Calculated properties

Rb3Ba2RuO6 in C2/m was studied in r²SCAN, where its cell volume equals 447.4 Å³ and its number of formula units Z equals 2.

Within r2SCAN+rVV10, BaPd2Se4 in P21/m is found to have a cell volume of 350.0 Å³ and a number of atoms in the cell of 14.